DFT results

Within r2SCAN, AmCa2NbO6 (space group Pc) is found to have a cell volume per atom of 13 Å³/atom.

Br7Hg2Na2Rb (space group Imm2) was studied in r2SCAN+rVV10, where its Na quadrupolar coupling constant CQ (absolute value) equals 1.61 MHz and its highest NQR transition frequency for Na equals 0.903 MHz.

In3Zn2 (space group P-3m1) was studied in HSE06, where its lowest zone-center optical phonon frequency (negative if imaginary) equals 55.65 cm^-1.

Within PBEsol+SOC, fcc metallic lead is found to have a Tc assuming an effective Coulomb repulsion μ* of 0.10 of 7.3 K and a Tc assuming an effective Coulomb repulsion μ* of 0.16 of 5.8 K.

CoF11NaZr2 (space group C2/m) was studied in r2SCAN+U shifted to the HSE06 gap, where its n(0) equals 1.49, its electronic part of the relative permittivity (εel) equals 2.22, its real refractive index (589 nm) equals 1.50, its birefringence in the long-wavelength limit equals 0.031, its birefringence value (Δn) at λ = 589 nm equals 0.033 and its Abbe number equals 68.

Nb3S6Sb2 (space group P6_3/mcm) was studied in r2SCAN, where its DOS at the Fermi level equals 0.38 per eV per atom.

cubic perovskite potassium tantalum oxide (shear strain of +1.8% between the [001] and [110] directions) was studied in r2SCAN, where its E_strained − E_unstrained equals 1.384 meV atom⁻¹ and its shear stress component equals 1.938 GPa.

Within r2SCAN, Cu2Fe2Pt3 (space group Cmmm) is found to have a nearest-neighbour spacing d(Cu–Cu) of 2.34 Å, a nearest-neighbour bond length d(Fe–Cu) of 2.53 Å, a nearest-neighbour bond length d(Pt–Cu) of 2.63 Å and a nearest-neighbour spacing d(Pt–Pt) of 2.70 Å.

CuLa3Se7Sn (space group P6_3) (-2.4% isotropic strain within the (0001) plane) was studied in PBEsol, where its lowest zone-center optical phonon frequency (negative if imaginary) equals 33.79 cm^-1.

K migration by the interstitial mechanism in InP (space group F-43m) (zinc-blende, charge +1) was studied in r2SCAN, where its 3D migration energy barrier Em equals 1.29 eV.

Within r2SCAN+rVV10 with HSE06 band edges, the MgPd(111)/K2Te(111) interface (remark: this method failed a lab check: a barrier's change between two metals on one substrate) is found to have an n-type Schottky barrier height of 0.43 eV and a p-type Schottky barrier height of 2.35 eV.

Ag15Ca2In2 (space group R-3m) was studied in r2SCAN, where its cell volume per atom equals 20 Å³/atom.

SSbY (space group Pmmn) (in the YAsS lattice) was studied in rev-vdW-DF2, where its computed bandgap equals 0.0 eV.

Within r2SCAN, C6Cr23 (space group Fm-3m) is found to have a R at λ = 450 nm of 57 %, a R at λ = 550 nm of 57 %, a R at λ = 633 nm of 57 % and a R at λ = 650 nm of 57 %.

ErSb/O-terminated diamond(111) was studied in r2SCAN, where its interface energy per unit area equals -4.87 J/m^2.

Within r2SCAN+rVV10, I4LiY (space group C2/m) is found to have an energy above the hull (EAH) of 10 meV atom⁻¹, a cohesive energy of 3.49 eV per atom, a density of 4.54 g/cm³ and a formation energy with SOC of -1.510 eV per atom.

Cu2MgS4Si (space group I-42m) was studied in PET-OMat-S (machine-learned potential), where its elastic stiffness coefficient c44 equals 41.15 GPa, its Poisson's ratio from the Hill-averaged bulk and shear moduli equals 0.327, its polycrystalline P-wave velocity equals 5.845 km/s, its transverse wave speed cT in a polycrystalline solid equals 2.963 km/s and its Debye temperature from elastic constants equals 371.1 K.

Within PET-OMAD-S (machine-learned potential), a (001) slab of Pd4Ti (space group I4/m) (film thickness 7.7 Å) is found to have a surface energy of 1.9 J/m^2.

zinc diarsenide (space group I4_122) was studied in r2SCAN, where its piezoelectric stress coefficient e33 maximized over crystal orientation equals 0.00 C/m², its maximum d33 over all directions equals 0.0 pC/N, its maximum shear piezoelectric charge constant equals 7.4 pC/N, its absolute value of the hydrostatic piezoelectric modulus dh equals 0.0 pC/N, its maximum longitudinal piezoelectric voltage coefficient g33* equals 0.0 mV m/N and its largest squared thickness coupling factor equals 0.0 %.

MgSc2Te4 (space group Fd-3m) was studied in r2SCAN+rVV10, where its energy above the hull (EAH) equals 8 meV atom⁻¹, its cohesive energy equals 4.21 eV per atom, its density equals 4.74 g/cm³ and its formation energy with SOC equals -1.306 eV per atom.

Experimentally, GeS2 (amorphous) has a shear modulus of 8.9 GPa and a Young's modulus of 20 GPa. Within r2SCAN+rVV10, orthorhombic germanium(IV) sulfide is found to have a shear modulus of elasticity of 15 GPa and a Young's modulus E of 36 GPa.

Within r2SCAN, AgMnSc2 (space group P4/mmm) is found to have an unscreened free-electron (Drude) plasma energy of 4.89 eV, a lowest bare plasma energy over all polarisations of 4.68 eV, a lowest plasmon energy of 11.98 eV, a plasmonic figure of merit −ε′/ε″ at 633 nm of 0.30, an absorptance averaged over the solar spectrum in the opaque limit of 43 % and a luminous transmittance of a 10 nm thick film of 46 %.

Within r2SCAN, Si4Y2Zr3 (space group P2_1/c) is found to have a shear modulus of elasticity of 75.8 GPa, a Young's modulus E of 186 GPa, a Poisson's ratio of 0.23, a density of 5.15 g/cm³, a bulk modulus of elasticity of 115 GPa and a universal anisotropic index of 0.11.

Al2AsSb (space group P-4m2) was studied in r2SCAN, where its unit cell dimension a equals 4.192 Å, its c-axis lattice parameter equals 5.936 Å, its density equals 3.990 g/cm³, its average distance from each atom to its closest neighbor equals 2.537 Å, its shortest As–neighbor distance in the first coordination shell equals 2.504 Å and its longest As bond length in the first coordination shell equals 2.504 Å.

AuTaZn2 (space group P4/mmm) was studied in r2SCAN, where its Ta 5d orbital occupancy per atom equals 4.5, its occupied Ta 5d band center relative to the Fermi level equals -2.16 eV, its Au 5d orbital occupancy per atom equals 9.8, its occupied Au 5d band center relative to the Fermi level equals -5.07 eV, its Zn 3d orbital occupancy per atom equals 9.9 and its occupied Zn 3d band center relative to the Fermi level equals -7.61 eV.

CdGeAsP (space group I212121) was studied in r2SCAN+SOC (remark: The undoped crystal's own electrons and holes change the coefficient by 10 μV/K or more up to 10¹⁸ per cm³ at 900 K, and the second set's often at heavier doping and lower temperature too. Those values hang on the gap, and on giving electrons and holes the same relaxation time. r2SCAN usually makes a gap too narrow. HSE06 gives these bands a gap of 1.07 eV), where its σ/τ (undoped, 600 K) equals 0.0046 ×10¹⁸ per Ω m s and its σ/τ (undoped, 900 K) equals 0.075 ×10¹⁸ per Ω m s.

Within r2SCAN+rVV10 with HSE06 band edges, a polar orthorhombic ZrO2(100)/BaS3(001) stack is found to have a valence band offset ΔEv (positive if lower in the substrate) of -1.37 eV and a conduction band offset ΔEc (positive if lower in the substrate) of 1.68 eV.

AsGa2In2P2Sb (space group Pm) (under 0.5 GPa) was studied in HISS, where its computed bandgap equals 1.1 eV.

Within r2SCAN, CuF6RhZn (space group P4_2nm) (at T = 300 K) is found to have an ω at 50% κph accumulation (100 nm grains) of 61 cm^-1 and an ω at 90% κph accumulation (100 nm grains) of 161 cm^-1.

V3Sb(110) covered by Pt(110) was studied in r2SCAN+rVV10, where its work of interfacial separation equals 7.00 J/m^2, its shortest interfacial contact distance equals 2.37 Å and its contact potential difference V_CPD equals 1.59 eV.

Ni3Sb (space group I4/mmm) was studied in PBEsol, where its ρ0λ averaged over transport directions equals 8.114 10⁻¹⁶ Ω m², its resistivity–mean free path product in the basal plane equals 9.158 10⁻¹⁶ Ω m², its ρλ figure of merit for c-axis transport equals 6.608 10⁻¹⁶ Ω m², its Poisson's ratio from the Hill-averaged bulk and shear moduli equals 0.360, its polycrystalline P-wave velocity equals 5.240 km/s and its transverse wave speed cT in a polycrystalline solid equals 2.449 km/s.

Cl6NaOs (space group R-3) was studied in r2SCAN+rVV10, where its me* in the ab plane equals 3.6 m_e and its electron effective mass along the c axis equals 3.9 m_e.